Simulation summary

Formula, Symmetry, Functional, Unit cell volume (70 atoms) [Å³]
Al2S3, P31c, vdW-DF3-opt2, 1403